Tl3YBi2S6 (space group C2/m, #12) | r2SCAN+rVV10 shifted to the HSE06 gap | refractive index at long wavelengths 3.15 | electronic permittivity 9.95 | refractive index at 589 nm 3.79 | birefringence at long wavelengths 0.043 | birefringence at 589 nm 0.030 | onset of direct absorption at 1 per μm 2.11 eV
SrAl4Se7 (space group Pmn21, #31) | r2SCAN+rVV10 shifted to the HSE06 gap | refractive index at long wavelengths 2.32 | electronic permittivity 5.36 | refractive index at 589 nm 2.43 | birefringence at long wavelengths 0.043 | birefringence at 589 nm 0.050 | Abbe number 16